Calculated properties

the RPA on two polymorphs (on r2SCAN's orbitals) run on double perovskite Ca3WO6 finished: energy above the other structure by the RPA = 4 meV per atom